{"compound": "double perovskite barium indium tantalate", "method": "SevenNet-l3i5 (machine-learned potential)", "unit cell volume [Å³]": 592.3, "number of atoms in the cell": 40, "volume per atom [Å³]": 14.81}
{"compound": "cobalt triantimonide skutterudite", "method": "PBEsol, at 300 K with vibrations, on the crystal relaxed again in that", "volume of the unit cell [Å³]": 731.8, "number of atoms in the cell": 32}
{"compound": "W2RuAg", "space_group": "Cmmm", "method": "DFT (PBEsol)", "cell volume V (Z = 2) [Å³]": 120.5}
{"compound": "Ba2Bi2OSe4", "space_group": "P21/m", "method": "r²SCAN+rVV10", "conventional cell volume [Å³]": 517.7, "number of formula units Z": 2, "volume per atom [Å³]": 28.76}
{"compound": "monoclinic AlGaIn3P5", "space_group": "Cm", "method": "DFT (PBEsol)", "volume of the unit cell [Å³]": 463.9, "number of formula units Z": 2}
{"compound": "trigonal Ce2Cl2Ge", "space_group": "P-3m1", "method": "r²SCAN+rVV10", "unit cell volume [Å³]": 143.5, "number of formula units Z": 1}
{"compound": "trigonal Cl12Mo2W", "space_group": "P-31m", "method": "r²SCAN+U+rVV10", "volume of the conventional unit cell (15 atoms) [Å³]": 373.6}
{"compound": "Ba3HfO5", "space_group": "P4/nmm", "method": "DFT (r2SCAN)", "volume of the conventional unit cell [Å³]": 381.2, "number of atoms in the cell": 18}
{"compound": "rhombohedral Ba3In4O9", "space_group": "R-3", "method": "r²SCAN+rVV10", "unit cell volume (hexagonal axes, 48 atoms) [Å³]": 732.1, "volume per atom [Å³]": 15.25}
{"compound": "SrInGaF6", "space_group": "P312", "method": "DFT (r2SCAN)", "unit cell volume (9 atoms) [Å³]": 164.0}
{"compound": "Ti3Mg", "space_group": "Pm-3m", "method": "r²SCAN+rVV10", "unit cell volume (Z = 1) [Å³]": 71.09}
{"compound": "tetragonal FeGe4La2Pt3", "space_group": "P-4m2", "method": "DFT (r2SCAN)", "unit cell volume (10 atoms) [Å³]": 192.5, "volume per atom [Å³]": 19.25}
{"compound": "NaIn2BiI6", "space_group": "R3", "method": "hybrid DFT (HSE06)", "volume of the conventional unit cell (hexagonal axes, Z = 3) [Å³]": 1348}
{"compound": "tetragonal FeInK2O4", "space_group": "I-4", "method": "r²SCAN+rVV10", "unit cell volume [Å³]": 262.6, "number of formula units Z": 2}
{"compound": "L12 Pt3Tm", "method": "DFT (PBE)", "volume of the unit cell [Å³]": 68.36, "number of formula units Z": 1, "volume per atom [Å³]": 17.09}
{"compound": "monoclinic Mg2Nb2S7", "space_group": "C2/m", "method": "DFT (r2SCAN)", "cell volume [Å³]": 546.5, "number of atoms in the cell": 22, "volume per atom [Å³]": 24.84}